{"compound": "cubic Mg3HgSe4", "space_group": "P-43m", "system": "+1.6% biaxial strain parallel to (111)", "method": "GGA-PBEsol", "lowest optical phonon at the zone centre (negative if imaginary) [cm⁻¹]": 40.38, "mean lattice thermal conductivity at 300 K [W/(m K)]": 3.213, "lattice thermal conductivity across the c axis at 300 K [W/(m K)]": 3.217, "lattice thermal conductivity along the c axis at 300 K [W/(m K)]": 3.204, "mean lattice thermal conductivity at 300 K with a single isotope of each element [W/(m K)]": 3.291}
{"compound": "rhombohedral PtHgF6", "space_group": "R-3", "method": "r2SCAN meta-GGA", "lowest optical phonon at the zone centre (negative if imaginary) [cm⁻¹]": 99.24, "mean electronic relative permittivity": 3.323, "long-wavelength refractive index (mean over directions)": 1.823, "birefringence (extraordinary less ordinary index)": 0.072}
{"compound": "monoclinic lutetium stannate", "space_group": "C2/m", "method": "SevenNet-l3i5 (machine-learned potential)", "lowest optical phonon at the zone centre (negative if imaginary) [cm⁻¹]": -58.06}
{"compound": "2H-tungsten diselenide", "space_group": "P63/mmc", "method": "optB88-vdW", "lowest optical phonon at the zone centre (negative if imaginary) [cm⁻¹]": 23.32}
{"compound": "orthorhombic K2Li4PSb", "space_group": "Pmm2", "method": "r2SCAN meta-GGA", "lowest optical phonon at the zone centre (negative if imaginary) [cm⁻¹]": 62.25}
{"compound": "monoclinic Li2CdSiSe3Te", "space_group": "Cm", "method": "GGA-PBEsol", "lowest optical phonon at the zone centre (negative if imaginary) [cm⁻¹]": 44.97, "mean electronic relative permittivity": 6.365, "long-wavelength refractive index (mean over directions)": 2.523}
{"compound": "tetragonal Ca3Zn2Ga", "space_group": "P4/mmm", "system": "-0.5% biaxial strain parallel to (100)", "method": "PET-OMAD-S (machine-learned potential)", "lowest optical phonon at the zone centre (negative if imaginary) [cm⁻¹]": 84.45}
{"compound": "tetragonal RbCsMgCl4", "space_group": "I4mm", "method": "r2SCAN meta-GGA", "lowest optical phonon at the zone centre (negative if imaginary) [cm⁻¹]": 51.79, "mean electronic relative permittivity": 2.532, "long-wavelength refractive index (mean over directions)": 1.591, "birefringence (extraordinary less ordinary index)": -0.015}
{"compound": "rhombohedral In2PSb", "space_group": "R3m", "method": "r2SCAN meta-GGA", "lowest optical phonon at the zone centre (negative if imaginary) [cm⁻¹]": 29.93}
{"compound": "tetragonal CuCd2GaTe4", "space_group": "I-42m", "method": "GGA-PBEsol", "lowest optical phonon at the zone centre (negative if imaginary) [cm⁻¹]": 42.69}
{"compound": "trigonal NbWSSe3", "space_group": "P3m1", "system": "at 2 GPa", "method": "rVV10", "lowest optical phonon at the zone centre (negative if imaginary) [cm⁻¹]": 25.44}
{"compound": "rhombohedral Y5Mn3Sb8", "space_group": "R-3m", "method": "MACE-MPA-0 (machine-learned potential)", "lowest optical phonon at the zone centre (negative if imaginary) [cm⁻¹]": 26.76}
{"compound": "trigonal Sc6Sn2O", "space_group": "P-3m1", "method": "MACE-MPA-0 (machine-learned potential)", "lowest optical phonon at the zone centre (negative if imaginary) [cm⁻¹]": 106.0}
{"compound": "Hf2ZrTa3Ti6", "space_group": "Cmmm", "system": "on the lattice of Hf2ZrTa3Mn6", "method": "PET-OMat-S (machine-learned potential)", "lowest optical phonon at the zone centre (negative if imaginary) [cm⁻¹]": 63.51}
{"compound": "orthorhombic NbCuNi6", "space_group": "Cmmm", "system": "-3% biaxial strain parallel to (001)", "method": "GGA-PBEsol", "lowest optical phonon at the zone centre (negative if imaginary) [cm⁻¹]": 112.4}
{"compound": "rhombohedral cadmium oxide", "space_group": "R3m", "system": "uniaxial strain ε = -2% along [0001]", "method": "PET-OMat-S+D3(BJ) (machine-learned potential)", "lowest optical phonon at the zone centre (negative if imaginary) [cm⁻¹]": 46.38}
{"compound": "tetragonal HfZrRu2Sb2", "space_group": "P-4m2", "method": "r2SCAN meta-GGA", "lowest optical phonon at the zone centre (negative if imaginary) [cm⁻¹]": 88.17}
{"compound": "RbLi2SbBr6", "space_group": "R-3", "system": "+1.6% biaxial strain in the (0001) plane, other dimensions held", "method": "r2SCAN meta-GGA", "lowest optical phonon at the zone centre (negative if imaginary) [cm⁻¹]": 38.47}
{"compound": "tetragonal LaNaOSe", "space_group": "P4/nmm", "system": "constrained to the LaAgOSe lattice", "method": "r²SCAN+D3(BJ)", "lowest optical phonon at the zone centre (negative if imaginary) [cm⁻¹]": 77.79, "mean electronic relative permittivity": 4.972, "long-wavelength refractive index (mean over directions)": 2.230, "birefringence (extraordinary less ordinary index)": -0.108}
{"compound": "cubic PdAuIn2", "space_group": "Fm-3m", "system": "constrained to the PdNiIn2 lattice", "method": "GGA-PBEsol", "lowest optical phonon at the zone centre (negative if imaginary) [cm⁻¹]": 115.8}
{"compound": "tetragonal TaNi6Sn", "space_group": "P4/mmm", "system": "+1% biaxial strain parallel to (110)", "method": "PET-OMat-S (machine-learned potential)", "lowest optical phonon at the zone centre (negative if imaginary) [cm⁻¹]": 106.2}
{"compound": "Hf4NbN4", "space_group": "I4/m", "method": "MACE-MPA-0 (machine-learned potential)", "lowest optical phonon at the zone centre (negative if imaginary) [cm⁻¹]": 99.42}
{"compound": "cubic Mg6TiO8", "space_group": "Fm-3m", "system": "+2% strain along the [001] axis, no transverse cell relaxation", "method": "CAM-B3LYP", "lowest optical phonon at the zone centre (negative if imaginary) [cm⁻¹]": 175.2}
{"compound": "fluorite-type PtIn2", "system": "+2.4% biaxial strain parallel to (111)", "method": "PET-OMAD-S (machine-learned potential)", "lowest optical phonon at the zone centre (negative if imaginary) [cm⁻¹]": 124.7}